Simulation summary

K2NaSb [P6_3/mmc] was studied in HSEsol, where its net moment equals 0.00 μB/formula unit. Pr2Ga2Ge [Cmcm] was studied in r²SCAN (remark: 4f moments left out; the magnetic order is undecided), where its total magnetic moment equals 0.00 μB/formula unit. Ge2(CN2)3 [R-3c] was studied in HSE, where its magnetic moment per formula unit equals 0.00 μB. TiVZnGa [F-43m] was studied in r²SCAN, where its magnetic moment equals 1.97 μB/formula unit.